Computed values

1. Y5CS5 (space group C2/m): DFT (r2SCAN) plasma energy 2.91 eV, rms band velocity at the Fermi level 6.04 ×10⁵ m/s, product of resistivity and mean free path 35.7 ×10⁻¹⁶ Ω m², ħω_p,min 2.63 eV, largest principal plasma frequency 3.29 eV, resistivity scaling figure of merit ρλ for the best axis 28.5 ×10⁻¹⁶ Ω m²
2. SnHgAg2Te2Se2(001) slab (space group Fmm2), terminated by a half-occupied layer of Ag over 2 Te: r2SCAN+rVV10 vacuum work function 4.52 eV
3. CaSc4Ir5 (space group P4/mmm): DFT (r2SCAN) electric field gradient (EFG) V_zz at calcium nuclei -1.32 ×10²¹ V/m², EFG asymmetry parameter η at the Ca site 0.00, Ca quadrupolar coupling magnitude 1.30 MHz, highest nuclear quadrupole resonance frequency of calcium 0.279 MHz
4. GaIn3Ti12 (space group P4/mmm): DFT (r2SCAN) bulk modulus K 102 GPa